1. LiLaTeF2 (space group R3m): HSE06 conventional cell volume (hexagonal axes) 283.6 Å³, number of atoms in the cell 15
2. VRh3 (space group Pm-3m): PBEsol conventional cell volume (4 atoms) 52.95 Å³
3. Sr2ZrSnO6 (space group I4/m): PET-MAD-S 1.6 (machine-learned potential) conventional cell volume 272.0 Å³, number of atoms in the cell 20
4. Fe4TiSc (space group F-43m): PBEsol (remark: doubtful) conventional cell volume (24 atoms) 307.9 Å³
5. Al3NiCoRu (space group P4mm): PBEsol conventional cell volume 72.71 Å³, number of atoms in the cell 6, volume per atom 12.12 Å³
6. SnPb2Mg2S5 (space group R3m): HSE06 conventional cell volume (hexagonal axes) 676.3 Å³, number of formula units Z 3
7. Sr3Ba (space group Fm-3m): PBE+SOC conventional cell volume 901.4 Å³, number of formula units Z 4, volume per atom 56.34 Å³
8. SnSc (space group Cmcm): HSE06 conventional cell volume 189.0 Å³, number of formula units Z 4, volume per atom 23.62 Å³
9. Sn4GeSe5 (space group R-3m): optB88-vdW conventional cell volume (hexagonal axes, 30 atoms) 836.5 Å³, volume per atom 27.88 Å³
10. Al5PtTaTi (space group Pmm2): HSE06 conventional cell volume (Z = 1) 124.6 Å³, volume per atom 15.58 Å³
11. AgCu3RbFr3 (space group Fmmm): PBEsol conventional cell volume 2369 Å³, number of formula units Z 8
12. Ga4In3P7 (space group R3m): PET-OMAD-S (machine-learned potential) conventional cell volume (hexagonal axes) 939.2 Å³, number of atoms in the cell 42, volume per atom 22.36 Å³
13. MnSiO4 (space group C2/m): r2SCAN+U conventional cell volume (Z = 4) 247.7 Å³
14. AlGaAsSb (space group Pmm2): OFR2 conventional cell volume 102.3 Å³, number of formula units Z 1
15. ZnTe (space group P6_422): PET-OMat-S (machine-learned potential) conventional cell volume (Z = 3) 159.4 Å³
16. WOBr4 (space group I4/m): r2SCAN+rVV10 conventional cell volume 311.3 Å³, number of atoms in the cell 12, volume per atom 25.94 Å³
17. Pt2Cs4S2TeSe (space group Cm): revPBE0+SOC conventional cell volume 673.7 Å³, number of formula units Z 2
18. Ag8Hg3Ge4WTe8S8 (space group P1): r2SCAN+rVV10 conventional cell volume (Z = 1) 858.9 Å³, volume per atom 26.84 Å³
19. Rh2B (space group Pnma): r2SCAN conventional cell volume 137.6 Å³, number of atoms in the cell 12, volume per atom 11.47 Å³
20. NiPtBr6 (space group R-3): PBEsol (remark: not the ground state) conventional cell volume (hexagonal axes) 566.7 Å³, number of atoms in the cell 24, volume per atom 23.61 Å³
21. HSbS2 (space group C2/m): SCAN+rVV10 conventional cell volume 337.3 Å³, number of formula units Z 4
22. BaSrAuGa (space group R3m): PET-MAD-S 1.6 (machine-learned potential) conventional cell volume (hexagonal axes, Z = 3) 453.7 Å³, volume per atom 37.81 Å³
23. Na3Mn2S4 (space group C2/c): r2SCAN conventional cell volume 760.3 Å³, number of atoms in the cell 36, volume per atom 21.12 Å³
24. KF2 (space group I4/mcm): PBE0 conventional cell volume (Z = 4) 205.3 Å³